In2Hf4N3 in R3m by DFT-r2SCAN → total spin moment 0.00 μB per formula unit
fluorite-type MnF2 by r2SCAN+U → total spin moment 0.00 μB per formula unit
BiAsO4 in P2_1/c, no. 14 by r2SCAN+rVV10 → total spin moment 0.00 μB per formula unit
GdN in Fm-3m by r2SCANh → total spin moment 7.0 μB per formula unit
Ni2Pt5CoFe2 in P4mm, no. 99 by DFT (LDA) (remark: another spin order may be lower) → total spin moment 10.51 μB per formula unit
Ta2O2N in P63/m by DFT-r2SCAN → total spin moment 0.00 μB per formula unit
Li18ScHf3Zr5N17 in P1 by DFT-r2SCAN → total spin moment 0.00 μB per formula unit
ZrSrNSF in Pmmn, no. 59 by DFT-r2SCAN → total spin moment 0.00 μB per formula unit
SnFeSr2O6 in R-3, no. 148 by r2SCAN+U → total spin moment 4.0 μB per formula unit
V2TaNbO8 in Imm2 by DFT-PBEsol (remark: another spin order may be lower) → total spin moment 4.00 μB per formula unit
AuK4I3 in Cmmm, no. 65 by r2SCAN+rVV10 → total spin moment 0.00 μB per formula unit
ZrTe2I2 in Cm, no. 8 by r2SCAN+D4 → total spin moment 0.00 μB per formula unit
La4Mg7Ge6 in C2/m by DFT-r2SCAN (remark: the magnetic order is undecided) → total spin moment 0.99 μB per formula unit
YAu2 in I4/mmm by DFT-PBE → total spin moment 0.00 μB per formula unit
Mn2BrI5 in Amm2, no. 38 by DFT-HSE06 (remark: another spin order may be lower) → total spin moment 8.0 μB per formula unit
VS2 in Fmm2, no. 42 by TPSS (remark: other calculations of this phase find no net moment) → total spin moment 0.92 μB per formula unit
SnAl2Ga3KP6 in P6_3mc, no. 186 by DFT-HSE06 → total spin moment 0.00 μB per formula unit
PdMgNa2H6 in Fm-3m, no. 225 by DFT-r2SCAN → total spin moment 0.00 μB per formula unit
Fe2ReSi in Fm-3m, no. 225 by DFT-PBEsol (remark: another spin order may be lower) → total spin moment 2.62 μB per formula unit
AlB2-type TaB2 in P6/mmm by DFT-r2SCAN → total spin moment 0.00 μB per formula unit
filled skutterudite Fe4CeP12 in Im-3, no. 204 by vdW-DF-cx → total spin moment 0.00 μB per formula unit
HgHfB2O6 in R-3, no. 148 by r2SCANh → total spin moment 0.00 μB per formula unit
LiKSiF6 in P-31c, no. 163 by r2SCAN+rVV10 → total spin moment 0.00 μB per formula unit
Co5Ta4Si3 in C2/m, no. 12 by DFT-r2SCAN → total spin moment 0.00 μB per formula unit
BiRbO2 in C2/c, no. 15 by r2SCAN+U → total spin moment 0.00 μB per formula unit
AgNi2Pd4Co in P4mm, no. 99 by DFT-HSE06 (remark: another spin order may be lower) → total spin moment 5.74 μB per formula unit
α-CrCdO4 by r2SCAN+rVV10 → total spin moment 0.00 μB per formula unit
Sn2ScMnTe5 in Cmc2_1, no. 36 by r2SCAN+rVV10 → total spin moment 4.37 μB per formula unit
Sr2VO4F in C2/m by DFT-r2SCAN → total spin moment 0.00 μB per formula unit
Zn2Co3FeTi6 in I4mm, no. 107 by DFT-r2SCAN (remark: doubtful; another spin order may be lower) → total spin moment 2.93 μB per formula unit
Ho4Sb3Te in Pmmm by r2SCAN+rVV10 (remark: 4f moments left out) → total spin moment 0.00 μB per formula unit
Ni2O3 in Ia-3, no. 206 by DFT-r2SCAN (remark: doubtful: two programs disagree under PBEsol) → total spin moment 2.0 μB per formula unit